Simulation summary

V3Te2 (I4/mmm, #139)
functional: SCAN+rVV10
unit cell volume (10 atoms): 189.9 Å³

IrB (P63/mmc)
functional: r2SCAN+rVV10
cell volume: 41.43 Å³
number of formula units Z: 2